First-principles data

WRh3Ga2 [P4/mmm] | r2SCAN | L* value 80 | redness (a*) 3 | b* (CIELAB color) 4 | C*ab 5
CaRh3GaGe [P-6m2] | r2SCAN | L* value 84 | redness (a*) -4 | b* (CIELAB color) 12 | C*ab 13